{"compound": "strontium tin oxide Sr6SnO8", "space_group": "No. 225", "method": "HSE", "birefringence at 193 nm from the HSE06 band structure": 0.000, "n(193 nm, HSE06)": 2.02}